tetragonal Cr2MoO6 (space group P42/mnm, No. 136) (gap: G0W0, wavelength: 589, thickness: 500) was studied in G0W0 from r2SCAN (remark: by VASP), where its calculated band gap by G0W0 to which the spectrum is moved equals 1.19 eV.